DFT results

Calculations on NbSeSCl2 [C2/m] with r2SCAN+rVV10 yield a volume of 22.6 Å³ per atom.
With r2SCAN+rVV10, we obtain for CuSb$_{2}$F$_{12}$ [P-1, #2] an elastic constant (C44) of 13.4 GPa, an elastic constant (C55) of 22.1 GPa, an elastic constant (C66) of 14.9 GPa, an elastic constant (C14) of -0.2 GPa, an elastic constant (C15) of -1.3 GPa and an elastic constant (C16) of -1.6 GPa.
With r2SCAN+rVV10, we obtain for RbAgTe [Pmma, #51] an energy above hull of 66 meV/atom, a cohesive energy of 2.85 eV/atom, a density of 4.92 g/cm³ and a formation energy with spin-orbit coupling of -0.675 eV/atom.
Calculations on ordered SnS$_{0.8}$Se$_{1.2}$ [C2/m, #12] with rev-vdW-DF2 yield a volume of 25.0 Å³ per atom.
Calculations on BaHg [Pm-3m] with r2SCAN meta-GGA yield an interband ε2 (0.5 eV) of 28, an interband ε2 (0.75 eV) of 25, an interband ε2 (1 eV) of 29, an interband ε2 (1.25 eV) of 17, an interband ε2 (1.5 eV) of 12 and an interband ε2 (2 eV) of 10.
With r2SCAN+U, we obtain for RbK2CrF8 [P2/m] an energy above hull of 24 meV/atom and a density of 3.12 g/cm³.
Calculations on Sc$_{3}$CoAl$_{3}$Ge$_{2}$ [P-62m, #189] (+0.5% biaxial strain in the (10-10) plane) with r2SCAN+rVV10 yield a density of states within about 0.2 eV of the Fermi level of 0.293 states/eV per atom, an energy relative to the unstrained cell of 0.665 meV/atom and a mean in-plane stress, positive in tension of 1.224 GPa.
Calculations on orthorhombic chromium manganese carbide (Cr2MnC2) [No. 63] with r2SCAN meta-GGA yield a resistivity times mean free path along worst axis of 28.6 ×10⁻¹⁶ Ω m².
Calculations on the orthorhombic calcium orthostannate (010)/hexagonal SrP(10-10) heterojunction with r2SCAN+rVV10 with HSE06 band edges yield a valence offset (film less substrate) of -3.17 eV and a conduction offset (film less substrate) of 0.17 eV.
Calculations on RbCeMgCl6 [P-31c] with r2SCAN+U yield a magnetisation of 0.039 T.
Calculations on Sc$_{2}$RuIn (101) [P4/mmm, #123] (top layer half a plane of In, then Sc) with r2SCAN meta-GGA yield a surface energy of 1.72 J/m².
With r2SCAN + SOC, we obtain for negative charge carriers (e⁻) in N-phase NaNbO$_{3}$ a Seebeck coefficient at 600 K (doping 1e+18 per cm³) of -746 μV/K, a Seebeck coefficient at 600 K (doping 1e+19 per cm³) of -548 μV/K, a Seebeck coefficient at 600 K (doping 1e+20 per cm³) of -354 μV/K and a Seebeck coefficient at 600 K (doping 1e+21 per cm³) of -180 μV/K.